Calculated properties

BLYP predicts that Ti2NbNi3Cu3Al3 (space group Imm2, no. 44) has a density of states N(E) averaged over approximately EF ± 0.4 eV of 0.395 states/eV per atom.
r2SCAN+SOC gives ZnInON (space group Pmc2_1, no. 26) (remark: The undoped crystal's own electrons and holes change the coefficient by 10 μV/K or more up to 10¹⁸ per cm³ at 300 K, up to 10¹⁹ at 600 K and up to 10²⁰ at 900 K, and the second set's often at heavier doping and lower temperature too. Those values, of which some even have their sign reversed, hang on the gap, and on giving electrons and holes the same relaxation time. r2SCAN usually makes a gap too narrow. HSE06 gives these bands a gap of 1.10 eV) an undoped conductivity σ along lattice vector c divided by scattering time τ at 300 K of 0.049 ×10¹⁸ per Ω m s, an undoped conductivity σ along lattice vector c divided by scattering time τ at 600 K of 0.68 ×10¹⁸ per Ω m s and an undoped conductivity σ along lattice vector c divided by scattering time τ at 900 K of 2.0 ×10¹⁸ per Ω m s.
DFT (r2SCAN) predicts that CaPb2MoO6 (calcium lead molybdenum oxide) (space group C2/m, no. 12) has a formation energy of -2.06 eV/atom.
r2SCAN, with independent particles predicts that NiRhGe4 (nickel rhodium germanide) (space group P4/mmm, no. 123) has an imaginary part of the film's refractive index at 193 nm of 2.56, a film refractive index at 193 nm of 1.20 and a thickness giving an optical density (OD) of 3 at a wavelength of 193 nm of 43 nm.
r2SCAN+U gives Na3Mg2WO6 (sodium magnesium tungsten oxide) (space group C2/m, no. 12) a conduction-band density-of-states effective mass of 8.6 m0, a conduction-band effective DOS at 300 K of 6.3e+20 cm⁻³, a ΔE to next CB (same spin) of 0.05 eV, a hole effective mass mp* of 19 m0, a DOS effective mass m*_DOS (holes) of 20 m0 and a valence-band effective DOS at 300 K of 2.2e+21 cm⁻³.
DFT (r2SCAN) predicts that Heusler Ni2MnSn (space group Fm-3m, no. 225) has a nearest-neighbour bond length d(Ni–Mn) of 2.61 Å and a nearest-neighbour bond length d(Ni–Sn) of 2.61 Å.
DFT (r2SCAN) gives ordered Cd0.5Zn0.5GeP2 (space group I-4, no. 82) (T = 600 K) a κ_lat of 8.7 W/m-K, a monoisotopic lattice thermal conductivity of 8.9 W/m-K, a lattice thermal conductivity of a polycrystal with 100 nm grains of 3.9 W/m-K, a lattice heat diffusivity of 4.6 mm²/s, a volumetric heat capacity at constant volume of 1.90 MJ/(m³ K) and a mode-heat-capacity-weighted average anharmonic linewidth as a percentage of frequency of 1.5.
r2SCAN+rVV10 gives CaAl2Te4 (space group P4/nbm) a bulk modulus of 32 GPa.